Computed values

| Formula | Space group | Case | Functional | Remark | Result |
|---|---|---|---|---|---|
| Ba3Cd2Sc2As2O5 | I4/mmm, No. 139 | - | r2SCAN meta-GGA | - | bulk modulus B_0 80 GPa |
| Mg6SnO8 | Fm-3m | Co on Sn's site | r2SCAN with HSE06 band edges | The perfect crystal gains by a distortion that a defect or a carrier set off in another calculation, so it is probably unstable at 0 K, and these numbers are for the undistorted form; Its formation energy is below zero at every Fermi level, so either the crystal takes up this defect in bulk, or a competing phase that would limit it isn't listed | number of singly occupied orbitals in the +1 charge state 2; number of singly occupied orbitals in the 0 charge state 1; number of singly occupied orbitals in the -1 charge state 0.00; number of singly occupied orbitals in the -2 charge state 3 |
| CsNdS2 | P63/mmc, No. 194 | - | r2SCAN+rVV10 and r2SCAN | - | frequency of the strongest IR mode 167 cm-1; band strength A of the most intense IR absorption 1213 km/mol; total IR intensity 1549 km/mol; highest polar longitudinal optical phonon frequency 283 cm-1 |
| AlSb–In0.1875Ga0.8125Sb heterointerface on In0.1875Ga0.8125Sb(001) | - | - | HSE06 + spin-orbit coupling | - | conduction band offset (In0.1875Ga0.8125Sb relative to AlSb) -0.661 eV; valence band offset (AlSb relative to In0.1875Ga0.8125Sb) -0.471 eV; calculated energy gap of AlSb 1.504 eV; calculated energy gap of In0.1875Ga0.8125Sb 0.372 eV |
| Pb2B2O5 | P1, No. 1 | C dopant on an O site, 1a site at x = 0.9, y = 0.43, z = 0.41, growth conditions giving the lowest defect formation energy | r2SCAN with HSE06 band edges | further charges may be stable | E_form at the VBM (q = -2) 9.22 eV |
| Pd4Ge | P2/m, No. 10 | - | DFT (PBEsol) | - | mean atomic volume 15.5 A^3/atom |
| Sr2PtSi2 | C2/m, No. 12 | - | r2SCAN meta-GGA | - | interband ε_2 at 3 eV 7.8; interband ε_2 at 5 eV 5.7 |
| MoTeS/PtTe2 van der Waals heterostructure | - | - | HSE06 with r2SCAN's spin-orbit shift | unreliable, as it has next to no gap | calculated energy gap of PtTe2 0.646 eV; calculated energy gap of MoTeS 1.49 eV |
| ammonia borane | Cmc21, No. 36 | - | r2SCAN+rVV10 | - | energy of the self-trapped hole level above the valence band maximum 3.31 eV; hole self-trapping energy 1.168 eV |
| Ti2C | Pbcn | - | GFN1-xTB (tight binding) | - | mean atomic volume 12.8 A^3/atom |
| VTiSiC3 | P3m1, No. 156 | external pressure of 1.5 GPa | r2SCAN meta-GGA | - | softest optical mode frequency at q = 0 (negative if unstable) 106.6 cm-1 |
| WSTe/MoSTe van der Waals heterostructure | - | - | r2SCAN+rVV10 | - | interlayer binding energy 18.1 meV/Å^2; d_interlayer 3.97 Å; potential step due to the interface dipole -0.0251 eV |
| CuNbSe2 | P63mc | - | r2SCAN meta-GGA | - | B/G ratio 2.18; longitudinal sound velocity 4.97 km s⁻¹; S-wave velocity V_S 2.65 km s⁻¹; mean sound velocity v_m 2.96 km s⁻¹; T_D 331 K; lower limit of lattice thermal conductivity 0.81 W m⁻¹ K⁻¹ |
| InAlAs2 | R3m | holes | HSE06 + spin-orbit coupling | - | 600 K Seebeck coefficient when doped to 1e+18 carriers per cubic centimeter 516 μV K⁻¹; 600 K Seebeck coefficient when doped to 1e+19 carriers per cubic centimeter 325 μV K⁻¹; 600 K Seebeck coefficient when doped to 1e+20 carriers per cubic centimeter 172 μV K⁻¹; 600 K Seebeck coefficient when doped to 1e+21 carriers per cubic centimeter 67 μV K⁻¹ |
| HfRuPtZn | F-43m, No. 216 | - | r2SCAN meta-GGA | - | plasma frequency 2.5 eV; RMS Fermi speed 0.69 ×10⁶ m/s; electron–phonon coupling-weighted log-average phonon energy ħω_log 14 meV; Allen–Dynes root-mean-square phonon frequency ω_2 17 meV; λ⟨ω²⟩ 15 meV²; phonon energy at 50% of the integrated e-ph coupling strength λ 15 meV |
| germanium selenide | P-1, No. 2 | - | HSEsol | - | DOS within ~0.4 eV of E_F 0.072 states/eV per atom |
| Na4WO5 | P21/c, No. 14 | - | r2SCAN meta-GGA | - | magnetization M 0.00 μB/atom |
| ScAgSi | Pnma, No. 62 | - | r2SCAN meta-GGA | - | Bader partial charge averaged over Sc sites 1.57 e; Bader partial charge averaged over Ag sites -0.55 e; Bader partial charge averaged over Si sites -1.02 e |
| Na4NiTeO6 | P-1 | - | r2SCAN+U | without LO-TO splitting | ω_max(Γ) 678 cm-1 |
| inverse spinel magnesium orthotitanate | Imma, No. 74 | -1.5% equibiaxial strain in (001) | DFT (PBEsol) | - | mean atomic volume 10.5 A^3/atom |
| CuAu (101) deposited on LaInO3 (100) | - | - | r2SCAN+rVV10 | this method failed a lab check: a work of adhesion's change between two substrates | separation work 1.19 J m⁻²; work of adhesion (capped at twice the metal surface energy) 1.19 J m⁻²; contact angle 99 degrees |
| Rb3PO4·7H2O | P21, No. 4 | - | r2SCAN meta-GGA | - | 2p-projected electron count per O site in the occupied bands 5.1; mean energy of the filled oxygen 2p states measured from the valence band edge -3.07 eV |
| TiNiCu2 | F-43m, No. 216 | - | r2SCAN meta-GGA | - | ħω_p (intraband, unscreened) 4.87 eV; lowest plasmon energy 6.75 eV; localized surface plasmon resonance quality factor −ε_1/ε_2 at 633 nm 0.07; fraction of incident sunlight absorbed by an opaque specimen 41 %; daylight transmittance of a 10 nm film 21 %; interband ε_2 averaged over 800–2500 nm 29 |
| CaO3 | Aea2, No. 41 | - | r2SCAN meta-GGA | - | shear modulus 29 GPa; Young's modulus 78 GPa |
| o-Ni4B3 | - | absolute temperature 300 K | r2SCAN meta-GGA | - | cubic anharmonicity of the forces at classical thermal amplitudes as a percentage of the harmonic term 17; percentage contribution of four-phonon processes to the scattering of heat-carrying phonons 6; wave-like tunneling share of κ_L in percent 6 |
| Sc4Ni2Sn5 | P2/m, No. 10 | - | r2SCAN meta-GGA | - | mean Bader atomic volume of scandium 11.8 Å3; mean Bader atomic volume of nickel 18.8 Å3; mean Bader atomic volume of tin 28.3 Å3 |
| CaCoCuSi2 | I-4m2, No. 119 | - | r2SCAN meta-GGA | doubtful: a missing or small moment may come from starting with too little spin, or none | DOS within ~0.2 eV of E_F 0.609 states/eV per atom; Voigt–Reuss–Hill shear modulus 62.41 GPa; VRH Young's modulus 157.9 GPa; C11 202.3 GPa; C12 51.05 GPa; C13 79.57 GPa |
| crystalline RuZn on a-HfO2, interfacial oxygen 7 nm⁻² | - | - | r2SCAN with HSE06 band edges | a learned potential made the glass; doubtful | p-SBH 2.753 eV |
| Pb3Ho2Sn3S12 | Pmc21, No. 26 | - | r2SCAN shifted to the HSE06 gap | 4f levels left out | calculated absorption threshold measured from the band-gap energy 0.52 eV; optical absorption edge at 10 μm⁻¹ (direct transitions only) 2.73 eV; optical absorption coefficient for vertical transitions at a wavelength of 589 nm 2.7 per μm; ideal solar conversion efficiency of a 0.5 micron thick PV cell without phonon-assisted absorption 19.3 % |
| BaNiO2 | P4/nmm, No. 129 | - | r2SCAN+U | - | magnetization M 0.00 μB/atom |
| Cu (111) deposited on BaO (001) | - | - | r2SCAN+rVV10 | this method failed a lab check: a work of adhesion's change between two substrates | separation work 0.81 J m⁻²; work of adhesion (capped at twice the metal surface energy) 0.81 J m⁻²; contact angle 124 degrees |
| Sn2ZrF8 | C2/m, No. 12 | - | DFT-LDA | - | hole conductivity effective mass (directional harmonic mean) 0.926 m_0 |